We ran r2SCAN+rVV10 on NpBrClF in R3m and found that its chlorine 3p occupation number per atom is 5.4, its mean energy of the filled chlorine 3p states measured from the valence band edge is -3.93 eV, its fluorine 2p occupation number per atom is 5.4 and its mean energy of the filled fluorine 2p states measured from the valence band edge is -6.63 eV.

We ran r²SCAN on La2Pd5Au12 in No. 166 and found that its lanthanum 5d occupation number per atom is 1.9, its mean energy of the filled lanthanum 5d states measured from the Fermi level is -3.44 eV, its lanthanum 4f occupation number per atom is 0.2, its mean energy of the filled lanthanum 4f states measured from the Fermi level is -2.51 eV, its palladium 4d occupation number per atom is 9.4 and its mean energy of the filled palladium 4d states measured from the Fermi level is -2.47 eV.

When Ca3Ge2P4 in No. 14 is calculated with r²SCAN, the germanium 4s occupation number per atom is 1.3, the mean energy of the filled germanium 4s states measured from the valence band edge is -9.54 eV, the germanium 4p occupation number per atom is 2.5, the phosphorus 3p occupation number per atom is 4.4 and the mean energy of the filled phosphorus 3p states measured from the valence band edge is -2.13 eV.

When K2Li4BiSb in No. 25 is calculated with r2SCAN+rVV10, the potassium 3p occupation number per atom is 6.0, the mean energy of the filled potassium 3p states measured from the valence band edge is -14.90 eV, the bismuth 6s occupation number per atom is 1.7, the mean energy of the filled bismuth 6s states measured from the valence band edge is -9.85 eV, the bismuth 6p occupation number per atom is 4.8 and the mean energy of the filled bismuth 6p states measured from the valence band edge is -1.25 eV.

We ran r2SCAN+rVV10 on Rb2MgZr2Te6 in No. 12 and found that its rubidium 4p occupation number per atom is 6.0, its mean energy of the filled rubidium 4p states measured from the valence band edge is -11.78 eV, its zirconium 4d occupation number per atom is 2.7, its tellurium 5s occupation number per atom is 1.8, its mean energy of the filled tellurium 5s states measured from the valence band edge is -10.67 eV and its tellurium 5p occupation number per atom is 4.8.

We ran r²SCAN on SrRh2 in P63/mmc and found that its rhodium 4d occupation number per atom is 8.5 and its mean energy of the filled rhodium 4d states measured from the Fermi level is -2.10 eV.

When C7H9ClN4O2 in No. 2 is calculated with r2SCAN+rVV10, the carbon 2p occupation number per atom is 2.7, the mean energy of the filled carbon 2p states measured from the valence band edge is -5.31 eV, the hydrogen 1s occupation number per atom is 0.7, the mean energy of the filled hydrogen 1s states measured from the valence band edge is -5.05 eV, the oxygen 2p occupation number per atom is 4.4 and the mean energy of the filled oxygen 2p states measured from the valence band edge is -3.62 eV.

We ran r²SCAN on Ni6AlGe in No. 123 and found that its germanium 4p occupation number per atom is 3.2 and its mean energy of the filled germanium 4p states measured from the Fermi level is -4.84 eV.

When NaInSnBr4 in No. 11 is calculated with r2SCAN+rVV10, the indium 5s occupation number per atom is 1.9, the mean energy of the filled indium 5s states measured from the valence band edge is -2.27 eV, the indium 5p occupation number per atom is 0.8, the tin 5s occupation number per atom is 1.9, the mean energy of the filled tin 5s states measured from the valence band edge is -5.06 eV and the tin 5p occupation number per atom is 1.5.

We ran r²SCAN on Ba3Rh2 in No. 148 and found that its barium 5p occupation number per atom is 6.0, its mean energy of the filled barium 5p states measured from the Fermi level is -13.69 eV, its rhodium 4d occupation number per atom is 9.0 and its mean energy of the filled rhodium 4d states measured from the Fermi level is -1.47 eV.

When Sr2Eu2Bi2O in No. 139 is calculated with r2SCAN+rVV10, the europium 5d occupation number per atom is 1.4, the mean energy of the filled europium 5d states measured from the Fermi level is -3.55 eV, the europium 4f occupation number per atom is 6.9, the mean energy of the filled europium 4f states measured from the Fermi level is -0.41 eV, the bismuth 6s occupation number per atom is 1.7 and the mean energy of the filled bismuth 6s states measured from the Fermi level is -10.95 eV.

We ran r²SCAN on Ca2LaRh2 in No. 71 and found that its lanthanum 5d occupation number per atom is 2.5, its mean energy of the filled lanthanum 5d states measured from the Fermi level is -2.28 eV, its lanthanum 4f occupation number per atom is 0.3, its mean energy of the filled lanthanum 4f states measured from the Fermi level is -1.74 eV, its rhodium 4d occupation number per atom is 8.6 and its mean energy of the filled rhodium 4d states measured from the Fermi level is -2.27 eV.